Calculations on hexagonal-diamond germanium with GFN1-xTB (tight binding) yield a volume of the unit cell of 97.40 Å³ and a number of atoms in the cell of 4.
Calculations on In2Sn2BiSb (P-4m2) with PET-OMAD-S (machine-learned potential) yield a volume of the unit cell (6 atoms) of 189.9 Å³.
Calculations on Ag2 Cu1 In1 S4 (C2) with PET-OMat-S (machine-learned potential) yield a volume of the unit cell of 359.8 Å³, a number of atoms in the cell of 16 and a volume per atom of 22.49 Å³.
With r2SCAN+rVV10, we obtain for La1 Na1 O6 Zr2 (R3) a volume of the unit cell (hexagonal axes, Z = 3) of 403.8 Å³.